DFT results

AlGaPtRu [F-43m]; N12; volume of the unit cell (Z = 4): 219.4 Å³
Mg16O32SnTi7 [C2]; r2SCANh; volume of the conventional unit cell (112 atoms): 1203 Å³
HfO2 [Pmn21]; AM05; unit cell volume (Z = 2): 65.44 Å³
Sc4Te4Se [C2/m]; r2SCAN+rVV10; cell volume: 468.2 Å³; number of formula units Z: 2; volume per atom: 26.01 Å³
La3Rh2 [R-3]; r²SCAN; unit cell volume (hexagonal axes): 1194 Å³; number of formula units Z: 9; volume per atom: 26.53 Å³
Sb3SiZr2 [P-4m2]; MS2; conventional cell volume: 129.8 Å³; number of formula units Z: 1; volume per atom: 21.63 Å³
V2WN3 [P3]; GGA-PBEsol; unit cell volume: 115.5 Å³; number of atoms in the cell: 12
Ag2In [R-3m]; GGA-PBEsol; unit cell volume (hexagonal axes): 168.6 Å³; number of formula units Z: 3; volume per atom: 18.73 Å³
Al2Ga2SSe3 [P3m1]; LDA; cell volume: 367.4 Å³; number of formula units Z: 2; volume per atom: 22.96 Å³
CuGaO2 [I-42d]; PET-OMAD-S (machine-learned potential); volume of the unit cell: 186.2 Å³; number of formula units Z: 4
CdO3PbZn [P4mm]; LDA; volume of the conventional unit cell: 175.5 Å³; number of atoms in the cell: 12
AlGeNa [P4/nmm]; AM05; unit cell volume (6 atoms): 126.8 Å³
CoAgBi6 [R-3]; HISS+SOC; unit cell volume (hexagonal axes, Z = 3): 680.3 Å³
GeSiSn2 [P3m1]; HSE; cell volume: 223.5 Å³; number of formula units Z: 2
Pt6RhSc [P4/mmm]; r²SCAN; unit cell volume (Z = 1): 123.4 Å³
Co2MnTe3 [P21/m]; r2SCAN+rVV10; unit cell volume (Z = 2): 273.1 Å³
HgPb3 [Pm-3m]; r2SCAN+rVV10; unit cell volume: 114.6 Å³; number of formula units Z: 1
MnZn3Pt12 [Im-3m]; r²SCAN; unit cell volume: 473.9 Å³; number of formula units Z: 2
BiClGaIn [P3m1]; rev-vdW-DF2; cell volume V (Z = 2): 240.0 Å³
Cd2MgO6Zn3 [P31m]; r2SCAN+D4; unit cell volume (Z = 1): 156.6 Å³
HIS [P21]; r2SCAN+rVV10; unit cell volume: 143.8 Å³; number of atoms in the cell: 6
HfAuAl [F-43m]; SCAN; volume of the unit cell: 238.9 Å³; number of formula units Z: 4
Li2S4SiZn [I-42m]; r²SCAN; volume of the unit cell (Z = 2): 305.3 Å³
AlInO2 [R-3m]; r2SCAN+rVV10; cell volume V (hexagonal axes): 139.4 Å³; number of formula units Z: 3